{"compound": "LiGeBr₃", "space_group": "R3c, No. 161", "method": "r²SCAN+rVV10", "unit cell volume (hexagonal axes, Z = 6) [Å³]": 828.0}
{"compound": "In-Bi compound In₃Bi₂", "space_group": "C2/m, No. 12", "method": "PBEsol", "unit cell volume [Å³]": 314.0, "number of formula units Z": 2, "volume per atom [Å³]": 31.40}
{"compound": "lanthanum chromate(V)", "space_group": "C2/c, No. 15", "method": "MACE-MPA-0 (machine-learned potential)", "conventional cell volume [Å³]": 330.9, "number of formula units Z": 4}
{"compound": "HfTaS2Se2", "space_group": "Cm", "method": "r²SCAN+D3(BJ)", "volume of the conventional unit cell [Å³]": 264.2, "number of formula units Z": 2}
{"compound": "potassium copper protactinium selenide (KCuPaSe₃)", "space_group": "Cmcm, No. 63", "method": "r²SCAN+rVV10", "unit cell volume (24 atoms) [Å³]": 633.6, "volume per atom [Å³]": 26.40}
{"compound": "cobalt nickel silicide (Co₂NiSi₃)", "space_group": "P3̄m1, No. 164", "method": "r2SCAN", "unit cell volume (Z = 1) [Å³]": 62.97}
{"compound": "LiBe2Ge2", "space_group": "P4/nmm", "method": "LDA", "unit cell volume [Å³]": 137.8, "number of formula units Z": 2}
{"compound": "indium gallium aluminum antimonide (InGa₂AlSb₄)", "space_group": "Aem2, No. 39", "method": "r2SCAN", "cell volume [Å³]": 976.3, "number of formula units Z": 4}
{"compound": "rhombohedral KNbO3", "space_group": "R3m", "method": "HSE06", "volume of the conventional unit cell (hexagonal axes) [Å³]": 194.6, "number of atoms in the cell": 15}
{"compound": "lithium cobalt iron oxide (LiCoFeO₃)", "space_group": "C2, No. 5", "method": "r2SCAN", "volume of the unit cell [Å³]": 209.0, "number of formula units Z": 4}
{"compound": "ordered AlP₀.₅Sb₀.₅", "space_group": "Cm, No. 8", "method": "PET-OMat-S (machine-learned potential)", "conventional cell volume [Å³]": 160.4, "number of atoms in the cell": 8}
{"compound": "Sn3N4", "space_group": "P63", "method": "PET-OMAD-S (machine-learned potential)", "unit-cell volume (14 atoms) [Å³]": 231.9, "volume per atom [Å³]": 16.57}
{"compound": "Nb-Mn-Pt compound NbMnPt₆", "space_group": "P4/mmm, No. 123", "method": "r2SCAN", "conventional cell volume (Z = 1) [Å³]": 122.8}
{"compound": "strontium beryllium oxide (Sr₂BeO₃)", "space_group": "Cmce, No. 64", "method": "r2SCAN", "unit-cell volume [Å³]": 635.5, "number of formula units Z": 8, "volume per atom [Å³]": 13.24}
{"compound": "potassium sodium yttrium chloride (KNa₂YCl₆)", "space_group": "R3̄, No. 148", "method": "TM", "unit cell volume (hexagonal axes, Z = 3) [Å³]": 853.6}
{"compound": "Cd-Ir-Al-Sn compound Cd₂Ir₂AlSn₃", "space_group": "Cm, No. 8", "method": "r2SCAN", "unit cell volume [Å³]": 321.0, "number of atoms in the cell": 16}
{"compound": "Pt-Cu-Al compound PtCu₄Al₂", "space_group": "C2/m, No. 12", "method": "r2SCAN", "unit-cell volume [Å³]": 177.8, "number of atoms in the cell": 14, "volume per atom [Å³]": 12.70}
{"compound": "Pt-Au compound Pt₃Au₂", "space_group": "P3̄m1, No. 164", "method": "HSE06", "volume of the unit cell (Z = 1) [Å³]": 80.28, "volume per atom [Å³]": 16.06}
{"compound": "TlICl4", "space_group": "Fddd", "method": "r²SCAN+rVV10", "unit cell volume (Z = 8) [Å³]": 1516, "volume per atom [Å³]": 31.58}
{"compound": "gallium vanadium nitride (Ga₃V₃N₈)", "space_group": "P6̄, No. 174", "method": "r²SCAN+rVV10", "volume of the unit cell (Z = 1) [Å³]": 179.4}
{"compound": "LiMgBN2", "space_group": "I-4m2", "method": "r2SCAN", "unit cell volume (10 atoms) [Å³]": 125.9}
{"compound": "potassium titanium nitride (K₂Ti₅N₇)", "space_group": "R3̄m, No. 166", "method": "r2SCAN", "volume of the unit cell (hexagonal axes) [Å³]": 478.4, "number of formula units Z": 3}
{"compound": "Cs-Cd-Pb compound Cs₂CdPb", "space_group": "Cmcm, No. 63", "method": "r2SCAN", "unit cell volume [Å³]": 767.2, "number of atoms in the cell": 16}
{"compound": "L10 MnGa", "space_group": "P4/mmm", "method": "PBE", "unit-cell volume (2 atoms) [Å³]": 26.83}
{"compound": "titanium tantalum nitride (Ti₂TaN₃)", "space_group": "I4/mmm, No. 139", "method": "PBEsol", "unit-cell volume [Å³]": 117.1, "number of atoms in the cell": 12, "volume per atom [Å³]": 9.762}
{"compound": "ZrO2", "space_group": "P42/nmc", "method": "rigid-ion Morse (force field)", "remark": "doubtful", "unit cell volume (Z = 2) [Å³]": 66.05}
{"compound": "Au₂AgPt₃Ca₃Sr₃", "space_group": "C2, No. 5", "method": "r2SCAN", "conventional cell volume [Å³]": 625.5, "number of formula units Z": 2}
{"compound": "Be₂Ni₄GeSi", "space_group": "P4/mmm, No. 123", "method": "r2SCAN", "unit cell volume [Å³]": 81.20, "number of formula units Z": 1, "volume per atom [Å³]": 10.15}
{"compound": "AlB2-type yttrium diboride", "method": "MS-PBEl", "cell volume [Å³]": 36.48, "number of formula units Z": 1}
{"compound": "Zn₆Sr₃SbAs₅", "space_group": "P31m, No. 157", "method": "PET-OMAD-S (machine-learned potential)", "conventional cell volume [Å³]": 338.6, "number of formula units Z": 1}
{"compound": "VHfTi₂Ge₄Si₄", "space_group": "C222, No. 21", "method": "PBEsol", "volume of the unit cell [Å³]": 354.6, "number of formula units Z": 2}
{"compound": "KF3", "space_group": "Pnma", "method": "r²SCAN+rVV10", "unit cell volume [Å³]": 239.2, "number of atoms in the cell": 16}